* La<sub>3</sub>Co<sub>4</sub>Si<sub>4</sub> (I-43m, cubic): r2SCAN meta-GGA average Bader charge of La 1.37 e, average Bader charge of Co -0.47 e, average Bader charge of Si -0.56 e
* Rb<sub>3</sub>K(O<sub>2</sub>)<sub>3</sub> (C2/c, monoclinic): r2SCAN meta-GGA average Bader charge of Rb 0.86 e, average Bader charge of K 0.86 e, average Bader charge of O -0.57 e
* Tb<sub>3</sub>Ni<sub>6</sub>Ga<sub>2</sub> (Im-3m, cubic): r2SCAN meta-GGA average Bader charge of Tb 1.28 e, average Bader charge of Ni -0.53 e, average Bader charge of Ga -0.30 e
* Ba2CeTcO6 (Fm-3m): r2SCAN meta-GGA average Bader charge of Ba 1.59 e, average Bader charge of Ce 2.27 e, average Bader charge of Tc 2.13 e, average Bader charge of O -1.26 e